First-principles data

[DFT (r2SCAN)] Sr2ZnRhO6 in I4/m: shortest Rh–O bond length = 1.92 angstrom, shortest Zn–O bond length = 2.04 angstrom, shortest Sr–O bond length = 2.58 angstrom
[DFT (r2SCAN)] Y2HfCo2 in Immm: nearest-neighbour Co–Co distance = 2.29 angstrom, shortest Hf–Co bond length = 2.56 angstrom, shortest Y–Co bond length = 2.92 angstrom
[r²SCAN+rVV10] C16H10ClNO2 in P-1: shortest H–N bond length = 1.03 angstrom, shortest C–H bond length = 1.08 angstrom, shortest C–O bond length = 1.22 angstrom, nearest-neighbour C–C distance = 1.34 angstrom, shortest C–Cl bond length = 1.73 angstrom
[r²SCAN+U+rVV10] Rb2MoOBr5 in I4mm: shortest Mo–O bond length = 1.68 angstrom, shortest Mo–Br bond length = 2.57 angstrom, shortest Rb–Br bond length = 3.62 angstrom
[DFT (r2SCAN)] TlCrOsO6 in P312: shortest Os–O bond length = 1.92 angstrom, shortest Cr–O bond length = 1.94 angstrom, shortest Tl–O bond length = 2.31 angstrom
[r²SCAN+U] MgNi2F6 in P-31m: shortest Mg–F bond length = 2.01 angstrom, shortest Ni–F bond length = 2.01 angstrom
[DFT (r2SCAN)] ScHfZnAl in P4mm: shortest Sc–Zn bond length = 2.84 angstrom, shortest Hf–Zn bond length = 2.85 angstrom, shortest Hf–Al bond length = 2.90 angstrom
[DFT (r2SCAN)] Pd6As2Se in C2/m: shortest Pd–As bond length = 2.51 angstrom, shortest Pd–Se bond length = 2.68 angstrom
[DFT (r2SCAN)] Nb6MnCu in I4/mmm: shortest Nb–Cu bond length = 2.78 angstrom, shortest Nb–Mn bond length = 2.78 angstrom, nearest-neighbour Nb–Nb distance = 2.80 angstrom
[r²SCAN+U+rVV10] RbPb2VCl8 in P2/m: shortest V–Cl bond length = 2.40 angstrom, shortest Pb–Cl bond length = 2.80 angstrom, shortest Rb–Cl bond length = 3.09 angstrom
[DFT (r2SCAN)] La2ScAlO6 in P2_1/c: shortest Al–O bond length = 1.91 angstrom, shortest Sc–O bond length = 2.08 angstrom, shortest La–O bond length = 2.41 angstrom
[DFT (r2SCAN)] Ag5PTe2S4 in Amm2: shortest P–S bond length = 2.07 angstrom, shortest Ag–S bond length = 2.54 angstrom, shortest Ag–Te bond length = 2.82 angstrom
[DFT (r2SCAN)] Sr3Ge5 in Fdd2: nearest-neighbour Ge–Ge distance = 2.49 angstrom, shortest Sr–Ge bond length = 3.28 angstrom
[DFT (r2SCAN)] Zr9O2N4 in P-3c1: shortest Zr–N bond length = 2.24 angstrom, shortest Zr–O bond length = 2.30 angstrom
[DFT (r2SCAN)] EuBi(PO4)2 in I-4m2: shortest P–O bond length = 1.54 angstrom, shortest Eu–O bond length = 2.39 angstrom, shortest Bi–O bond length = 2.41 angstrom
[DFT (r2SCAN)] AgGaSn2 in P4/mmm: shortest Ag–Sn bond length = 3.07 angstrom, shortest Ga–Sn bond length = 3.16 angstrom
[DFT (r2SCAN)] Ta4Cr2Ge3C3 in C2/c: shortest Cr–C bond length = 2.10 angstrom, shortest Ta–C bond length = 2.15 angstrom, shortest Cr–Ge bond length = 2.59 angstrom
[DFT (r2SCAN)] CaZnGa2 in Cmcm: nearest-neighbour Ga–Ga distance = 2.60 angstrom, shortest Zn–Ga bond length = 2.70 angstrom, shortest Ca–Ga bond length = 3.03 angstrom
[DFT (r2SCAN)] BaAg7F12 in Im-3: shortest Ag–F bond length = 2.26 angstrom, shortest Ba–F bond length = 2.86 angstrom
[DFT (r2SCAN)] LaRh2Sn2 in P4/nmm: shortest Rh–Sn bond length = 2.59 angstrom, shortest La–Rh bond length = 3.44 angstrom
[DFT (r2SCAN)] Sr2SiO4 in Fddd: shortest Si–O bond length = 1.64 angstrom, shortest Sr–O bond length = 2.48 angstrom
[r²SCAN+rVV10] CsTlAg2Br4 in I222: shortest Ag–Br bond length = 2.51 angstrom, shortest Tl–Br bond length = 3.29 angstrom, shortest Cs–Br bond length = 3.50 angstrom
[r²SCAN+U] Li4FeCr3O8 in C2/m: shortest Cr–O bond length = 2.00 angstrom, shortest Fe–O bond length = 2.03 angstrom, shortest Li–O bond length = 2.10 angstrom
[r²SCAN+U] Ra3Y2Cu2PtO10 in C2/m: shortest Cu–O bond length = 1.97 angstrom, shortest Pt–O bond length = 2.01 angstrom, shortest Y–O bond length = 2.28 angstrom, shortest Ra–O bond length = 2.58 angstrom
[DFT (r2SCAN)] NiRh4Si2 in R-3m: shortest Rh–Si bond length = 2.40 angstrom, shortest Ni–Rh bond length = 2.48 angstrom
[DFT (r2SCAN)] Rb4TlF5 in I4: shortest Tl–F bond length = 2.42 angstrom, shortest Rb–F bond length = 2.80 angstrom
[DFT (r2SCAN)] CaAg2TiS4 in I-42m: shortest Ti–S bond length = 2.27 angstrom, shortest Ag–S bond length = 2.55 angstrom, shortest Ca–S bond length = 2.74 angstrom
[r²SCAN+rVV10] C12H13N3O4S in P-1: shortest C–S bond length = 1.67 angstrom
[DFT (r2SCAN)] CaFe2Al3 in Cmcm: shortest Fe–Al bond length = 2.48 angstrom, shortest Ca–Al bond length = 3.11 angstrom
[DFT (r2SCAN)] ErCoGe2 in Cmcm: shortest Co–Ge bond length = 2.23 angstrom, shortest Er–Ge bond length = 3.06 angstrom
[DFT (r2SCAN)] MoRh6Sn in P4/mmm: shortest Mo–Rh bond length = 2.67 angstrom, nearest-neighbour Rh–Rh distance = 2.67 angstrom, shortest Rh–Sn bond length = 2.74 angstrom
[DFT (r2SCAN)] LiNiPa2S5 in Cmc21: shortest Ni–S bond length = 2.14 angstrom, shortest Li–S bond length = 2.52 angstrom, shortest Pa–S bond length = 2.71 angstrom